{"formula": "Co2AgF12", "sg": "P-1", "xc": "r2SCAN+U+rVV10 shifted to the HSE06 gap", "calculated absorption onset energy minus bandgap [eV]": 0.11, "optical absorption edge at 10 μm⁻¹ (direct transitions only) [eV]": 1.97, "ideal solar cell efficiency η (thickness L = 0.5 μm, direct absorption) [%]": 22.2}
{"formula": "TlTcS2O8", "sg": "R-3", "xc": "r2SCAN shifted to the HSE06 gap", "calculated absorption onset energy minus bandgap [eV]": 0.08, "optical absorption edge at 10 μm⁻¹ (direct transitions only) [eV]": 4.61, "direct contribution to the absorption coefficient at 589 nm [per μm]": 0.00, "ideal solar cell efficiency η (thickness L = 0.5 μm, direct absorption) [%]": 8.1}
{"formula": "CoBiBa2O6", "sg": "I4/mmm", "xc": "r2SCAN+U shifted to the HSE06 gap", "calculated absorption onset energy minus bandgap [eV]": 0.20, "optical absorption edge at 10 μm⁻¹ (direct transitions only) [eV]": 2.36, "direct contribution to the absorption coefficient at 589 nm [per μm]": 6.1, "ideal solar cell efficiency η (thickness L = 0.5 μm, direct absorption) [%]": 24.8}
{"formula": "HfZr2Pd4Sb4", "sg": "I-42m", "xc": "r2SCAN shifted to the HSE06 gap", "calculated absorption onset energy minus bandgap [eV]": 0.70, "optical absorption edge at 10 μm⁻¹ (direct transitions only) [eV]": 1.68, "direct contribution to the absorption coefficient at 589 nm [per μm]": 34, "ideal solar cell efficiency η (thickness L = 0.5 μm, direct absorption) [%]": 13.5}
{"formula": "PdPaF6", "sg": "P-1", "xc": "r2SCAN+rVV10 shifted to the HSE06 gap", "calculated absorption onset energy minus bandgap [eV]": 0.08, "optical absorption edge at 10 μm⁻¹ (direct transitions only) [eV]": 2.55, "direct contribution to the absorption coefficient at 589 nm [per μm]": 1.4, "ideal solar cell efficiency η (thickness L = 0.5 μm, direct absorption) [%]": 18.9}
{"formula": "Sr2HgNpS5", "sg": "Cmc21", "xc": "r2SCAN+rVV10 shifted to the HSE06 gap", "calculated absorption onset energy minus bandgap [eV]": 0.50, "optical absorption edge at 10 μm⁻¹ (direct transitions only) [eV]": 3.17, "direct contribution to the absorption coefficient at 589 nm [per μm]": 0.00, "ideal solar cell efficiency η (thickness L = 0.5 μm, direct absorption) [%]": 11.9}
{"formula": "IrZnBa3O6", "sg": "C2/c", "xc": "r2SCAN shifted to the HSE06 gap", "calculated absorption onset energy minus bandgap [eV]": 0.16, "ideal solar cell efficiency η (thickness L = 0.5 μm, direct absorption) [%]": 22.4}
{"formula": "TaMnSr2O6", "sg": "C2/m", "xc": "r2SCAN+U shifted to the HSE06 gap", "calculated absorption onset energy minus bandgap [eV]": 0.02, "optical absorption edge at 10 μm⁻¹ (direct transitions only) [eV]": 3.16, "direct contribution to the absorption coefficient at 589 nm [per μm]": 0.00, "ideal solar cell efficiency η (thickness L = 0.5 μm, direct absorption) [%]": 10.2}
{"formula": "Ti4Li8O11", "sg": "P1", "xc": "r2SCAN+U shifted to the HSE06 gap", "calculated absorption onset energy minus bandgap [eV]": 0.14, "optical absorption edge at 10 μm⁻¹ (direct transitions only) [eV]": 1.72, "direct contribution to the absorption coefficient at 589 nm [per μm]": 18, "ideal solar cell efficiency η (thickness L = 0.5 μm, direct absorption) [%]": 26.2}
{"formula": "NASICON-type Na4Fe2P3O12", "xc": "r2SCAN+U shifted to the HSE06 gap", "calculated absorption onset energy minus bandgap [eV]": 0.00, "optical absorption edge at 10 μm⁻¹ (direct transitions only) [eV]": 0.41, "direct contribution to the absorption coefficient at 589 nm [per μm]": 0.00}
{"formula": "Bi2IrCoZr2", "sg": "Pm", "xc": "r2SCAN shifted to the HSE06 gap", "calculated absorption onset energy minus bandgap [eV]": 0.34, "optical absorption edge at 10 μm⁻¹ (direct transitions only) [eV]": 1.93, "direct contribution to the absorption coefficient at 589 nm [per μm]": 13, "ideal solar cell efficiency η (thickness L = 0.5 μm, direct absorption) [%]": 23.4}
{"formula": "Cs4MnS4", "sg": "P42/nmc", "xc": "r2SCAN+rVV10 shifted to the HSE06 gap", "calculated absorption onset energy minus bandgap [eV]": 0.13, "optical absorption edge at 10 μm⁻¹ (direct transitions only) [eV]": 1.94, "direct contribution to the absorption coefficient at 589 nm [per μm]": 12, "ideal solar cell efficiency η (thickness L = 0.5 μm, direct absorption) [%]": 23.2}
{"formula": "C13H19N3S2", "sg": "P-1", "xc": "r2SCAN+rVV10 shifted to the HSE06 gap", "calculated absorption onset energy minus bandgap [eV]": 0.07, "optical absorption edge at 10 μm⁻¹ (direct transitions only) [eV]": 2.72, "direct contribution to the absorption coefficient at 589 nm [per μm]": 0.00, "ideal solar cell efficiency η (thickness L = 0.5 μm, direct absorption) [%]": 6.6}
{"formula": "Sc2MnTeO8", "sg": "Cmmm", "xc": "r2SCAN+U shifted to the HSE06 gap", "calculated absorption onset energy minus bandgap [eV]": 0.46, "optical absorption edge at 10 μm⁻¹ (direct transitions only) [eV]": 3.75, "direct contribution to the absorption coefficient at 589 nm [per μm]": 0.00, "ideal solar cell efficiency η (thickness L = 0.5 μm, direct absorption) [%]": 6.5}
{"formula": "PdLaKO3", "sg": "C2/m", "xc": "r2SCAN shifted to the HSE06 gap", "calculated absorption onset energy minus bandgap [eV]": 1.12, "optical absorption edge at 10 μm⁻¹ (direct transitions only) [eV]": 3.55, "direct contribution to the absorption coefficient at 589 nm [per μm]": 0.00, "ideal solar cell efficiency η (thickness L = 0.5 μm, direct absorption) [%]": 2.9}
{"formula": "NbIBr3", "sg": "Immm", "xc": "r2SCAN+rVV10 shifted to the HSE06 gap", "calculated absorption onset energy minus bandgap [eV]": 0.02, "optical absorption edge at 10 μm⁻¹ (direct transitions only) [eV]": 2.24, "direct contribution to the absorption coefficient at 589 nm [per μm]": 4.0, "ideal solar cell efficiency η (thickness L = 0.5 μm, direct absorption) [%]": 25.6}